ZnSnS in Pmm2 by r2SCAN+rVV10 -> magnetic moment 0.00 μB per formula unit